Calculated properties

Crystal; Space group; Case; expt.; Functional; Calculated electronic band gap [eV]
Cu3 Pd3 Sn2; P-6m2; in the unit cell of Ni3Cu3Sn2; -; WC; 0.0
rock-salt NaCl; Fm-3m; -; band gap 8.5 eV (NaCl type); HSE06@PBE; 6.5